Simulation summary

As1 Eu1 Pt1 (No. 109)
functional: r2SCAN meta-GGA
net moment: 0.00 μB/formula unit

B1 Ta3 (No. 59)
functional: r2SCAN meta-GGA
magnetic moment: 0.00 μB per formula unit

Np1 O12 Tl2 U3 (No. 166)
functional: r2SCAN+U
total magnetic moment per formula unit: 3.00 μ_B

Mn6Al2GaSi3 (Immm)
functional: optB88-vdW
remark: another spin order may be lower
total spin moment per formula unit: 11.49 μB

beta-MgPd3
functional: r2SCAN meta-GGA
total magnetic moment per formula unit: 0.00 μ_B

Co15 Ga2 Gd2 (No. 166)
functional: PBE+U
remark: another spin order may be lower
total spin moment per formula unit: 6.73 μB

Cd1 Cl4 Na2 (No. 55)
functional: r2SCAN meta-GGA
total magnetic moment: 0.00 μB/formula unit

Al7 Cu4 Ga1 Ni4 (No. 99)
functional: r2SCAN meta-GGA
total spin moment: 0.00 μB/formula unit

F6 Ga1 V1 (No. 148)
functional: r2SCAN+U
remark: the magnetic order is undecided
net magnetic moment: 2.0 μB per formula unit

beta-V2O5
functional: r2SCAN+rVV10
net magnetic moment: 0.00 μB per formula unit

O3 Sc1 Sm1 (No. 62)
functional: r2SCAN meta-GGA
remark: other calculations of this phase find no net moment
net moment: 5.0 μB/formula unit

Bi1 Ir1 Se1 (No. 198)
functional: HSE06+D3
total magnetic moment: 0.00 μB/formula unit

Ag1 Mn1 Pb1 Pt1 (No. 215)
functional: DFT (PBEsol)
remark: another spin order may be lower
net magnetic moment: 4.33 μB per formula unit

Li3 O8 P2 V1 (No. 12)
functional: PBE+U
remark: other calculations of this phase find no net moment
net magnetic moment: 2.00 μB per formula unit

Ba1 La1 O2 (No. 166)
functional: r2SCAN meta-GGA
remark: the magnetic order is undecided
total spin moment per formula unit: 0.02 μB

Cs2 Cu1 Fe1 O4 (No. 82)
functional: r2SCAN+U
magnetic moment: 3.00 μB/formula unit

KHSO4 (P41)
functional: r2SCAN meta-GGA
total magnetic moment: 0.00 μB/formula unit

Li4CrO5 (P-1)
functional: r2SCAN+rVV10
net magnetic moment: 0.00 μB/formula unit

Be6 Co1 (No. 148)
functional: r2SCAN meta-GGA
magnetic moment: 1.04 μB per formula unit

Cu2 Mn1 (No. 139)
functional: OFR2
magnetic moment per formula unit: 3.83 μB

C3 Ca2 Mn2 (No. 12)
functional: r2SCAN meta-GGA
total magnetic moment per formula unit: 0.00 μB

Heusler HfCo2Sn
functional: MS2
total spin moment per formula unit: 2.0 μB

B3 C2 Y2 (No. 65)
functional: r2SCAN+rVV10
net magnetic moment: 0.00 μB per formula unit

Ca2RuBiO6 (Fm-3m)
functional: r2SCAN meta-GGA
remark: another spin order may be lower
net moment per formula unit: 3.00 μB

Mg1 Ni1 Y1 (No. 63)
functional: DFT (PBE)
net moment per formula unit: 0.00 μB

Gd2 In3 La1 (No. 123)
functional: DFT-LDA
remark: another spin order may be lower
total magnetic moment: 14.58 μB/formula unit

B4 Ca1 (No. 127)
functional: r2SCAN meta-GGA
total spin moment per formula unit: 0.00 μB

Au2 Gd1 Pd2 (No. 65)
functional: r2SCAN meta-GGA
net magnetic moment: 0.00 μB per formula unit

columbite-(Mn) (MnNb2O6)
functional: r2SCAN meta-GGA
total magnetic moment: 0.00 μB per formula unit

Eu2 Ge2 Li1 (No. 127)
functional: PBE+U
remark: another spin order may be lower
magnetic moment: 14.58 μB/formula unit

Np4 O1 S3 (No. 221)
functional: HSE06 hybrid DFT
remark: another spin order may be lower
total spin moment: 17.18 μB/formula unit

Cu1 Y1 Zn4 (No. 187)
functional: DFT (PBEsol)
total magnetic moment per formula unit: 0.00 μB